DFT results

[DFT-r2SCAN] chalcopyrite silver aluminum sulfide (space group I4̄2d), substitutional palladium impurity at the aluminum site (PdAl), sublattice concentration 1/8: cell parameter a = 5.716 Å, c-axis length = 10.45 Å, mean distance between the dopant and its 4 nearest neighbours = 2.366 Å, change in average atomic volume = 0.515 %
[DFT-r2SCAN] Cd₃S₂Te (space group Cm), substitutional chlorine impurity at the sulfur site (ClS) (site 4 of 4), sublattice concentration 1/12: cell parameter a = 16.11 Å, length of lattice vector b = 4.358 Å, c-axis length = 10.26 Å, mean distance between the dopant and its 4 nearest neighbours = 2.823 Å, change in average atomic volume = 1.918 %